[r²SCAN] Ca2MgPt3Zn4 (space group P-4m2, No. 115): real part of the dielectric function at 633 nm = -9.8, dielectric loss factor ε″ at 633 nm wavelength = 17
[r²SCAN] β-MoB2 (space group R-3m), dilute Bi solute (remark: it replaces Mo; with a chemical potential of -1.35 eV for the replaced atom): heat of solution with respect to the pure elemental solute = 6.79 eV
[r²SCAN] Ca2Pt4AgGa3 (space group P-4m2): spectral extent of optical hyperbolicity = 0.00 eV, avg. Im ε_inter for λ from 800 to 2500 nm = 44
[r²SCAN] SrCu3S3 (space group P6_3/m, No. 176): absorptive part of the interband relative permittivity at 3 eV = 0.81, absorptive part of the interband relative permittivity at 5 eV = 7.8
[r2SCAN with HSE06 band edges] clinopyroxene ZnSiO3 (space group C2/c), Cr on Zn's site, site 4e at 0 0.77 0.25: unpaired-spin count for q = +3 = 1, unpaired-spin count for q = +2 = 2, unpaired-spin count for q = +1 = 3, unpaired-spin count for q = 0 = 4
[r²SCAN] Pt2CdZn (space group P4/mmm): mean on-site force constant Φii of Pt = 132 N/m, mean on-site force constant Φii of Cd = 116 N/m, mean on-site force constant Φii of Zn = 123 N/m
[r2SCAN with HSE06's shift] amorphous Se50S45Si5 (remark: a learned potential made the glass): refractive index n at λ = 1550 nm = 2.299
[HSE] Sc2Te3 (space group Fddd, No. 70), at 0.5 GPa: calculated lowest direct band-gap energy E_dir = 0.620 eV
[r2SCAN+U] pyroxene SrCoGe2O6, at 300 K: phonon thermal conductivity = 4.9 W/(m K), lattice thermal conductivity κl in the absence of isotopic disorder = 5.0 W/(m K), lattice thermal conductivity at a grain size of 100 nm = 3.4 W/(m K), lattice thermal diffusivity (D_lat) = 2.0 mm²/s, volumetric heat capacity at constant volume = 2.49 MJ/(m³ K), heat-capacity-weighted anharmonic linewidth-to-frequency ratio in percent = 1.9
[GGA-PBEsol] Hg4Se3Te (space group Cm, No. 8), on the lattice of Cd4Se3Te: softest optical mode frequency at q = 0 (negative if unstable) = 12.75 cm-1
[r2SCAN+rVV10] Sr2GaSbAs (space group P21/m): unsigned quadrupole coupling constant (QCC) of Sb = 203 MHz, highest Sb NQR frequency = 54.2 MHz, electric field gradient Vzz at As = 15.5 ×10²¹ V/m², η of the EFG at As = 0.59, unsigned quadrupole coupling constant (QCC) of As = 116 MHz, highest As NQR frequency = 61.4 MHz
[DFT-LDA] In2B2Al3As7 (space group R3m, No. 160): mean atomic volume = 21 A^3/atom
[HSE06 with spin–orbit coupling] HfB2O5 (space group P2_1/c, No. 14), p-type transport: thermoelectric power (TEP) at 300 K with doping of 1e+18 per cubic centimetre = 725 μV K⁻¹, thermoelectric power (TEP) at 300 K with doping of 1e+19 per cubic centimetre = 527 μV K⁻¹, thermoelectric power (TEP) at 300 K with doping of 1e+20 per cubic centimetre = 332 μV K⁻¹, thermoelectric power (TEP) at 300 K with doping of 1e+21 per cubic centimetre = 157 μV K⁻¹
[r2SCAN+rVV10 with HSE06 band edges] CdZn4Te4S (space group Imm2), Cd vacancy, in the growth that favours it most (remark: further charges may be stable): defect formation energy of the +2 charge state for EF at the valence band edge = 2.31 eV, defect formation energy of the -1 charge state for EF at the valence band edge = 1.99 eV, defect formation energy of the -2 charge state for EF at the valence band edge = 2.70 eV
[PBE0] ZnO, Al dopant on a Zn site next to a Sn dopant on a Zn site: complex binding energy (energy cost of separating the pair) for Al_Zn^+ + Sn_Zn^2+ ⇌ (Al_Zn–Sn_Zn)^3+ = -0.78 eV
[r2SCAN+rVV10] K2TlGdI6 (space group C2, No. 5): average atomic basin volume of potassium from Bader analysis = 22.8 Å3, average atomic basin volume of thallium from Bader analysis = 33.5 Å3, average atomic basin volume of gadolinium from Bader analysis = 18.4 Å3, average atomic basin volume of iodine from Bader analysis = 56.2 Å3
[r²SCAN] Tm2Cu2O5 (space group Pna2_1, No. 33): minimum Cu–O interatomic distance = 1.92 Å, minimum Tm–O interatomic distance = 2.18 Å
[r2SCAN+rVV10] TaN(11-20) [P-62m] on top of orthorhombic Cu2GeTe3(010): shortest interatomic distance across the interface = 1.97 Å
[r²SCAN] Ta5GaGe2 (space group I4/mcm, No. 140): unscreened intraband plasma energy = 2.51 eV, minimum Drude plasma frequency over polarization directions = 2.46 eV, lowest bulk plasmon energy = 20.39 eV, solar absorptance at zero transmittance = 45 %, luminous transmittance T_lum for a 10 nm thin film = 24 %, spectral extent of optical hyperbolicity = 0.00 eV
[MACE-MPA-0+D3(BJ) (machine-learned potential)] InBr3 (space group C2/m, No. 12): formation energy per atom = -1.2 eV/atom [expt.: formation enthalpy -97.2 kcal/mol (298 K)]
[r2SCAN with HSE06 band edges] α-Mg2GeO4, Mg antisite on the Ge site (remark: further charges may be stable): zero-phonon energy for electron capture at a centre of charge -1 = 2.26 eV, Franck–Condon shift for electron capture at charge -1 = 1.23 eV, ⟨ħω⟩ (e⁻ capture, initial q = -1) = 60 meV, lower limit of the Huang-Rhys parameter for electron capture at q = -1 = 20.3, classical barrier for nonradiative electron capture in the -1 charge state = 0.22 eV, PL peak position for radiative electron capture by the -1 charge state = 1.04 eV
[HSE] orthorhombic MgSiO3 perovskite: calculated minimum direct band gap = 8.04 eV, calculated band-gap energy (incl. SOC) = 7.95 eV [expt.: MgSiO3 (enstatite, Pbca): band gap 8.8 eV (300 K, normal-incidence specular reflectance)]
[r²SCAN] RbPbPS4 (space group P2_12_12_1, No. 19) (remark: signs depend on the cell's orientation): SHG coefficient d14 = 0.69 pm/V
[HSE06 with spin–orbit coupling] Cu2ZnSnTe3Se (space group Cm, No. 8): largest principal hole effective mass = 0.93 m₀, valence band DOS mass = 0.39 m₀, effective valence band density of states (300 K) = 6e+18 cm^-3
[r²SCAN] BaMg3GeN4 (space group Cm, No. 8): energy above the convex hull = 17 meV per atom, cohesive energy per atom = 4.16 eV/atom, crystallographic density Dx = 4.58 g/cm3
[r2SCAN with spin–orbit coupling] MgMoO4 (space group Cmcm, No. 63), p-type transport: maximum S²σ/τ at 300 K = 7.0 ×10¹⁰ W/(m K² s), maximum S²σ/τ at 600 K = 18 ×10¹⁰ W/(m K² s), maximum S²σ/τ at 900 K = 27 ×10¹⁰ W/(m K² s)
[r2SCAN+rVV10] Cs2ReCl5F (space group I4mm): mean atomic volume = 28 A^3/atom
[r²SCAN] Rh2Bi3 (space group R-3c, No. 167): real part of the dielectric function at 633 nm = -2.2, dielectric loss factor ε″ at 633 nm wavelength = 21
[r²SCAN] Nb2S3(10-1) (space group P2_1/m, No. 11), top layer S, then S and S: average surface stress (fxx + fyy)/2 (positive in tension) = 0.5 N/m
[r2SCAN+rVV10] Ba3ScAs3 (space group P2_1/c, No. 14): modulus of rigidity = 13.5 GPa, Young modulus = 35.9 GPa, Poisson's ratio (μ) = 0.33, crystallographic density Dx = 4.66 g/cm3, bulk modulus = 34.4 GPa, universal anisotropy factor AU = 1.2
[r²SCAN] CaCu2Zn (space group P6_3/mmc, No. 194): electric field gradient Vzz at Ca = -2.89 ×10²¹ V/m², η of the EFG at Ca = 0.00, unsigned quadrupole coupling constant (QCC) of Ca = 2.85 MHz, highest Ca NQR frequency = 0.611 MHz, electric field gradient Vzz at Cu = 5.56 ×10²¹ V/m², η of the EFG at Cu = 0.00
[r²SCAN] KIrS2 (space group R-3m): electronic band gap at the r2SCAN level without SOC = 1.51 eV